Calculated properties

Q: What does DFT (r2SCAN) give for NASICON-type CsHf<sub>2</sub>P<sub>3</sub>O<sub>12</sub>?
A: The unit cell volume (hexagonal axes, Z = 6) is 1590 Å³ and the volume per atom is 14.72 Å³.

Task: estimate the DFT-PBEsol result for FeCoAlSi in F-43m.
Answer: unit cell volume (Z = 4) 170.1 Å³ and volume per atom 10.63 Å³

Task: estimate the hybrid DFT (HSE06) result for Sc<sub>2</sub>GeO<sub>5</sub> in C2/c.
Answer: unit cell volume (Z = 8) 798.7 Å³

Q: What does DFT-PBE give for Tb2Ni12P7 in P-6?
A: The unit cell volume (21 atoms) is 260.6 Å³.

Task: estimate the DFT (r2SCAN) result for SrY11Zn2S10 in P21/m.
Answer: unit cell volume 1068 Å³ and number of atoms in the cell 48

Task: estimate the DFT-PBEsol result for orthorhombic W<sub>2</sub>C.
Answer: unit cell volume 147.6 Å³, number of atoms in the cell 12 and volume per atom 12.30 Å³

Task: estimate the DFT-PBEsol result for Ga<sub>6</sub>YAs<sub>7</sub> in R3m.
Answer: unit cell volume (hexagonal axes, Z = 3) 1006 Å³ and volume per atom 23.96 Å³

Task: estimate the rev-vdW-DF2 result for GeH<sub>2</sub>Br<sub>2</sub> in C2/c.
Answer: unit cell volume (Z = 4) 470.2 Å³

Q: What does Hartree-Fock give for Al<sub>5</sub>Ga<sub>2</sub>As<sub>2</sub>Sb<sub>5</sub> in R3m?
A: The unit cell volume (hexagonal axes) is 1193 Å³ and the number of atoms in the cell is 42.

Task: estimate the MACE-MPA-0 (machine-learned potential) result for orthorhombic MnCsO<sub>4</sub> (remark: doubtful: it relaxed to a cell whose proportions differ from the given one's by over 8%).
Answer: unit cell volume 497.1 Å³ and number of formula units Z 4

Task: estimate the HSEsol result for Ga<sub>2</sub>SrTe<sub>2</sub>Se<sub>2</sub> in Cccm.
Answer: unit cell volume (28 atoms) 824.0 Å³

Q: What does SevenNet-0 (machine-learned potential) give for La<sub>3</sub>P<sub>2</sub>Se in C2/m?
A: The unit cell volume (Z = 2) is 336.5 Å³ and the volume per atom is 28.04 Å³.

Task: estimate the PET-MAD-S 1.6 (machine-learned potential) result for Li<sub>5</sub>H<sub>4</sub>F in C2/m.
Answer: unit cell volume (20 atoms) 160.6 Å³

Q: What does r²SCAN+rVV10 give for PdSrK<sub>3</sub> in P-3m1?
A: The unit cell volume is 559.0 Å³ and the number of formula units Z is 2.

Q: What does PET-OMat-S (machine-learned potential) give for Zn<sub>3</sub>Rh<sub>2</sub>La in P6/mmm?
A: The unit cell volume is 107.2 Å³ and the number of formula units Z is 1.

Task: estimate the DFT (r2SCAN) result for HfTiCo2Ir2Ga2 in P-4m2.
Answer: unit cell volume (8 atoms) 113.5 Å³

Q: What does DFT-PBEsol give for Zn<sub>2</sub>Cu<sub>3</sub>Mg in P6<sub>3</sub>/mmc?
A: The unit cell volume is 161.3 Å³ and the number of atoms in the cell is 12.

Task: estimate the AM05 result for SrCo2Al3 in P6/mmm.
Answer: unit cell volume (6 atoms) 99.51 Å³

Q: What does DFT-PBEsol give for Zn<sub>3</sub>SnO<sub>4</sub> in Imm2?
A: The unit cell volume (16 atoms) is 212.0 Å³.

Q: What does DFT-PBEsol give for CuSrLiCl<sub>3</sub>F<sub>3</sub> in P1 (remark: not the ground state; doubtful)?
A: The unit cell volume is 151.8 Å³, the number of atoms in the cell is 9 and the volume per atom is 16.87 Å³.

Task: estimate the r²SCAN+rVV10 result for Pt<sub>3</sub>MoP<sub>5</sub> in Pca2<sub>1</sub>.
Answer: unit cell volume 1110 Å³ and number of formula units Z 8

Task: estimate the hybrid DFT (HSE06) result for wurtzite-kesterite SnZnAg<sub>2</sub>S<sub>4</sub>.
Answer: unit cell volume 373.7 Å³, number of formula units Z 2 and volume per atom 23.35 Å³

Task: estimate the r²SCAN+rVV10 result for Sc<sub>2</sub>Te<sub>3</sub> in R-3.
Answer: unit cell volume (hexagonal axes, Z = 6) 898.8 Å³

Task: estimate the DFT-PBEsol result for AgPd<sub>2</sub>W in P4/mmm.
Answer: unit cell volume 60.75 Å³ and number of formula units Z 1